| compound | space group | theory | remark | result |
|---|---|---|---|---|
| CeCoGe3 | I4mm, No. 107 | r2SCAN | - | unit cell volume (Z = 2) 180.7 Å³ |
| SrSb2HfO6 | R3, No. 146 | mBEEF | doubtful | volume of the unit cell (hexagonal axes) 557.4 Å³; number of formula units Z 3 |
| ordered Cs0.5K0.5LiSe | P4mm, No. 99 | MACE-MPA-0 (machine-learned potential) | - | volume of the conventional unit cell 166.6 Å³; number of atoms in the cell 6; volume per atom 27.77 Å³ |
| PbBiHg2F7 | Cmcm | HSE06 | - | unit cell volume (44 atoms) 898.5 Å³ |